Simulation summary

Task: estimate the r2SCAN result for La2Zn2Sn (Cmmm, #65) (remark: metallic, and in good metals electrons carry most of the heat).
Answer: bulk modulus divided by modulus of rigidity 1.87, compressional wave velocity 3.93 km s⁻¹, transverse wave speed cT 2.19 km s⁻¹, average sound speed v_avg 2.44 km s⁻¹, characteristic Debye temperature Θ 247 K and theoretical minimum κL 0.53 W/m-K

Task: estimate the PBEsol result for CuCNS (P63mc).
Answer: directional harmonic mean hole mass ⟨1/mh*⟩⁻¹ 0.717 m_0

Task: estimate the r²SCAN+rVV10 result for TiP2S6 (R3, #146).
Answer: average net Bader charge per Ti atom 1.86 e, average net Bader charge per P atom 1.27 e and average net Bader charge per S atom -0.73 e

Task: estimate the r2SCAN result for Zr5In (P-62m, #189).
Answer: V/N 23 Å³/atom

Q: What does r²SCAN+rVV10 give for MgMoTeO6 (P21212)?
A: The average volume of magnesium atoms by Bader partitioning is 4.9 Å3, the average volume of molybdenum atoms by Bader partitioning is 10.1 Å3, the average volume of tellurium atoms by Bader partitioning is 15.3 Å3 and the average volume of oxygen atoms by Bader partitioning is 14.3 Å3.

Q: What does HSE06 give for the B 1s core level of MgB7 (Imma, #74)?
A: The binding energy below the valence band edge is 186.72 eV.

Q: What does r2SCAN give for La2ReOs2B5 (C2, #5)?
A: The calculated energy band gap is 0.0 eV.

Task: estimate the r2SCAN result for Li3MoO4(OH) (P-1, #2).
Answer: G 42 GPa and modulus of elasticity 104 GPa

Task: estimate the r²SCAN+rVV10 result for CoPtTe4 (P2/m, #10).
Answer: Co 3d partial density of states at the Fermi level per eV per Co atom 0.26, Pt 5d partial density of states at the Fermi level per eV per Pt atom 0.081, Te 5s partial density of states at the Fermi level per eV per Te atom 0.009 and Te 5p partial density of states at the Fermi level per eV per Te atom 0.30

Q: What does r²SCAN+rVV10 give for ordered Cs0.5Rb0.5OsO4 (C2/m, #12)?
A: The conduction-band effective mass along b is 3.8 m_0 and the effective mass of electrons in the [10−1] direction is 6.7 m_0.

Q: What does r2SCAN give for beta-MoGe2 (I4/mmm, #139)?
A: The average volume of molybdenum atoms by Bader partitioning is 15.1 Å3 and the average volume of germanium atoms by Bader partitioning is 15.0 Å3.

Q: What does r2SCAN give for PbZr3O8 (I-42m, #121)?
A: The band gap pressure coefficient is 14.3 meV/GPa, the calculated slope of Eg versus the natural logarithm of volume is -2.49 eV, the calculated volume deformation potential of the minimum direct band gap is -3.11 eV and the inverse volume compressibility is 173 GPa.